Computed values

| Crystal | Space group | Method | Remark | Result |
|---|---|---|---|---|
| tetragonal ZrNbMn2 | P4/mmm | SevenNet-0 (machine-learned potential) | - | cell volume V (Z = 1) 60.96 Å³; volume per atom 15.24 Å³ |
| rhombohedral CrMoN2 | R-3m | SevenNet-0 (machine-learned potential) | not the ground state | cell volume (hexagonal axes) 112.2 Å³; number of formula units Z 3 |
| orthorhombic In3P2Sb | Imm2 | PET-OMat-S (machine-learned potential) | - | unit-cell volume (Z = 2) 353.8 Å³ |
| rhombohedral Pt3Zn2 | R-3m | DFT-r2SCAN | - | cell volume (hexagonal axes, 15 atoms) 219.4 Å³ |
| B11 TiAg | P4/nmm | DFT-PBEsol | - | cell volume 65.50 Å³; number of atoms in the cell 4 |
| tetragonal Al3NP2 | I-4m2 | DFT-PBE | - | volume of the conventional unit cell (Z = 2) 201.2 Å³ |
| orthorhombic BaP2O4H4 | Ccce | rev-vdW-DF2 | - | cell volume V (Z = 4) 583.8 Å³ |
| trigonal In2Al2PAs3 | P3m1 | SOGGA | - | cell volume V 196.3 Å³; number of atoms in the cell 8; volume per atom 24.54 Å³ |